First-principles data

Calculations on V2Ti3Ge3 (P6_3/mcm) (double counting: fixed, kelvin: 600) with r2SCAN+DMFT at 600 K with a fixed double counting yield a relative DMFT spectral weight of the magnetic ions at the poorer gap edge (taken as 0 for no gap or a gap set by a wide band) of 0.00 %.
With r²SCAN, we obtain for the 119Sn Mössbauer spectrum of SnMg4S6 (Cc) a Sn isomer shift δ (vs. CaSnO3 or SnO2) of 1.29 mm/s, a ΔEQ(Sn) of 0.74 mm/s, a Vzz at the Sn nucleus of -8.29 ×10²¹ V/m² and an asymmetry parameter η of the Sn EFG tensor of 0.72.
Calculations on YbCmSe3 (Cmcm) with r2SCAN+rVV10 yield a N(EF) with SOC of 0.73 per eV per atom.
With r²SCAN, we obtain for Zn2Cu2IrNi2 (C2/m) a width of the hyperbolic frequency range of 0.00 eV and an average interband ε₂ between 800 and 2500 nm of 48.
Calculations on Co3Cs2S4 (Ibam) with r²SCAN (remark: without LO-TO splitting) yield a highest-frequency Γ mode without LO–TO splitting of 324 cm⁻¹.
Calculations on Ag2KCs3As2 (Pm) with r2SCAN+rVV10 yield a formation energy of -0.48 eV atom⁻¹.
Calculations on Ga2Co2Ir2FeHf (P-4m2) with HSEsol yield a total magnetic moment per atom of 0.75 μ_B/atom.
With r²SCAN, we obtain for Cu2S3O12 (C2/c) an energy separation ΔE to the next valence band of 0.00 eV.